HSE06 hybrid DFT predicts that Al on Zr's site next to Si on Zr's site in monoclinic ZrO2 in P21/c has a binding energy (positive if they attract) (Fermi level at mid-gap) of 0.87 eV and a binding energy (positive if they attract) (between neutral defects) of 1.00 eV.
HSE06 hybrid DFT gives Va_Mo–Va_S in molybdenite (moly disulfide) in P63/mmc (remark: v_Mo–v_S(-3) may not be converged) a binding energy (positive if they attract) (v_Mo(-2) + v_S(-1) → v_Mo–v_S(-3)) of 1.57 eV.
HSE06 hybrid DFT predicts that Cu_Ga–Zn_Ga in ZB gallium monoarsenide has a binding energy (positive if they attract) (Cu_Ga(0) + Zn_Ga(-1) + h⁺ → Cu_Ga–Zn_Ga(0)) of 0.13 eV, a binding energy (positive if they attract) (Cu_Ga(0) + Zn_Ga(-1) → Cu_Ga–Zn_Ga(-1)) of -0.02 eV, a binding energy (positive if they attract) (Cu_Ga(-1) + Zn_Ga(-1) → Cu_Ga–Zn_Ga(-2)) of -0.20 eV and a binding energy (positive if they attract) (Cu_Ga(-2) + Zn_Ga(-1) → Cu_Ga–Zn_Ga(-3)) of -0.59 eV.
HSE06 hybrid DFT predicts that C_Si–O_i in β-trisilicon tetranitride (remark: C_Si–O_i(0) can rearrange into a lower defect; C_Si–O_i can rearrange into a lower defect) has a binding energy (positive if they attract) (C_Si(0) + O_i(0) → C_Si–O_i(0)) of 1.55 eV.
HSE06 hybrid DFT predicts that Fe_Ga–Ga_i in wurtzite gallium mononitride in P63mc (remark: Fe_Ga–Ga_i(+3) has rearranged away from the named sites) has a binding energy (positive if they attract) (Fermi level at the valence band's top) of 1.38 eV.
PBE0 gives Fe_Ga–In_Ga in monoclinic gallium sesquioxide a binding energy (positive if they attract) (Fe_Ga(+1) + In_Ga(0) → Fe_Ga–In_Ga(+1)) of 0.04 eV, a binding energy (positive if they attract) (Fe_Ga(0) + In_Ga(0) → Fe_Ga–In_Ga(0)) of 0.00 eV and a binding energy (positive if they attract) (Fe_Ga(-1) + In_Ga(0) → Fe_Ga–In_Ga(-1)) of 0.02 eV.
HSE06 hybrid DFT predicts that F_O–Va_O in hafnium zirconate (HfZrO4) in Pc (an ordered alloy) has a binding energy (positive if they attract) (F_O(+1) + v_O(+2) → F_O–v_O(+3)) of -0.24 eV, a binding energy (positive if they attract) (F_O(+1) + v_O(+1) → F_O–v_O(+2)) of -0.13 eV, a binding energy (positive if they attract) (F_O(+1) + v_O(0) → F_O–v_O(+1)) of 0.05 eV, a binding energy (positive if they attract) (F_O(+1) + v_O(-1) → F_O–v_O(0)) of 0.22 eV and a binding energy (positive if they attract) (F_O(-1) + v_O(-2) → F_O–v_O(-3)) of 0.80 eV.
r2SCAN meta-GGA predicts that Y_Hf–Va_O in m-hafnium(IV) oxide has a binding energy (positive if they attract) (Y_Hf(-1) + v_O(+2) → Y_Hf–v_O(+1)) of 0.76 eV, a binding energy (positive if they attract) (Y_Hf(-1) + v_O(+1) → Y_Hf–v_O(0)) of 0.54 eV, a binding energy (positive if they attract) (Y_Hf(-1) + v_O(0) → Y_Hf–v_O(-1)) of 0.06 eV and a binding energy (positive if they attract) (Y_Hf(-1) + v_O(-1) → Y_Hf–v_O(-2)) of -0.19 eV.
HSE06 hybrid DFT gives B on Si's site next to P on Si's site in Si2N2O in Cmc21 (remark: some electrons of B_Si–P_Si(-4) may be the host's own; B_Si–P_Si(-4) may not be converged; the host may rearrange around B_Si–P_Si(-4); some electrons of P_Si(-3) may be the host's own) a binding energy (positive if they attract) (B_Si(-1) + P_Si(-3) → B_Si–P_Si(-4)) of -1.16 eV.
HSE06 hybrid DFT gives Hf_Y–H_i in cubic yttrium sesquioxide in Ia-3 a binding energy (positive if they attract) (Fermi level at the host's own trapped hole's level) of -0.31 eV, a binding energy (positive if they attract) (Fermi level at mid-gap) of -0.31 eV, a binding energy (positive if they attract) (Fermi level at the conduction band's bottom) of -0.02 eV and a binding energy (positive if they attract) (between neutral defects) of 3.71 eV.
HSE06 hybrid DFT predicts that N_O–Va_O in tetragonal rutile tin(IV) oxide has a binding energy (positive if they attract) (N_O(0) + v_O(+2) → N_O–v_O(+2)) of 0.36 eV and a binding energy (positive if they attract) (N_O(0) + v_O(+1) → N_O–v_O(+1)) of 1.38 eV.
r2SCAN meta-GGA gives N on O's site next to Sr on La's site in hexagonal La2O3 in P-3m1 (remark: N_O–Sr_La(+6) may not be converged; the host may rearrange around N_O(+7); N_O(+7) may not be converged) a binding energy (positive if they attract) (N_O(+7) + Sr_La(-1) → N_O–Sr_La(+6)) of 1.43 eV.
HSE06 hybrid DFT predicts that Va_Si–H_i in diamond cubic elemental silicon has a binding energy (positive if they attract) (v_Si(0) + H_i(+1) → v_Si–H_i(+1)) of 1.81 eV, a binding energy (positive if they attract) (v_Si(-1) + H_i(+1) → v_Si–H_i(0)) of 2.34 eV and a binding energy (positive if they attract) (v_Si(0) + H_i(-1) → v_Si–H_i(-1)) of 2.44 eV.
r2SCAN meta-GGA predicts that Va_O–Va_Zn in wurtzite zinc monoxide has a binding energy (positive if they attract) (v_O(+2) + v_Zn(-1) → v_O–v_Zn(+1)) of 2.02 eV and a binding energy (positive if they attract) (v_O(+2) + v_Zn(-2) → v_O–v_Zn(0)) of 2.61 eV.
r2SCAN meta-GGA predicts that P_Si–H_i in zinc-blende SiGe (an ordered alloy) (remark: P_Si–H_i(+2) can rearrange into a lower defect; P_Si(+1) can rearrange into a lower defect) has a binding energy (positive if they attract) (P_Si(+1) + H_i(+1) → P_Si–H_i(+2)) of -0.33 eV.
HSE06 hybrid DFT predicts that Ca_Al–Va_N in wurtzite aluminium nitride in P63mc has a binding energy (positive if they attract) (Ca_Al(0) + v_N(+2) → Ca_Al–v_N(+2)) of 2.98 eV, a binding energy (positive if they attract) (Ca_Al(0) + v_N(+1) → Ca_Al–v_N(+1)) of 2.39 eV, a binding energy (positive if they attract) (Ca_Al(-1) + v_N(+1) → Ca_Al–v_N(0)) of 1.65 eV, a binding energy (positive if they attract) (Ca_Al(-1) + v_N(0) → Ca_Al–v_N(-1)) of 1.28 eV and a binding energy (positive if they attract) (Ca_Al(-1) + v_N(-1) → Ca_Al–v_N(-2)) of 0.83 eV.
HSE06 hybrid DFT predicts that Mg_Si–Na_i in low quartz (silicon(IV) oxide) (remark: the host may rearrange around Na_i(-1)) has a binding energy (positive if they attract) (Fermi level at the conduction band's bottom) of 0.40 eV.
HSE06 hybrid DFT predicts that N_P–Sn_In in zinc-blende indium monophosphide has a binding energy (positive if they attract) (N_P(0) + Sn_In(+1) → N_P–Sn_In(+1)) of -0.13 eV and a binding energy (positive if they attract) (N_P(0) + Sn_In(+1) + e⁻ → N_P–Sn_In(0)) of -0.07 eV.
HSE06 hybrid DFT gives Cl on Te's site next to P on Te's site in zinc-blende CdTe in F-43m a binding energy (positive if they attract) (Cl_Te(+1) + P_Te(-1) → Cl_Te–P_Te(0)) of 0.39 eV.
PBE0 predicts that Va_Ge–Va_O in rutile germanium(IV) oxide in P42/mnm (remark: the host may rearrange around v_Ge–v_O(+1); v_Ge–v_O can rearrange into a lower defect; the host may rearrange around v_Ge(-1); v_Ge can rearrange into a lower defect) has a binding energy (positive if they attract) (v_Ge(-1) + v_O(+2) → v_Ge–v_O(+1)) of 3.04 eV.
HSE06 hybrid DFT gives Hf on In's site next to interstitial F in bixbyite In2O3 in Ia-3 (remark: Hf_In–F_i can rearrange into a lower defect; F_i can rearrange into a lower defect) a binding energy (positive if they attract) (Fermi level at mid-gap) of 0.76 eV, a binding energy (positive if they attract) (Fermi level at the conduction band's bottom) of 0.76 eV and a binding energy (positive if they attract) (between neutral defects) of 2.38 eV.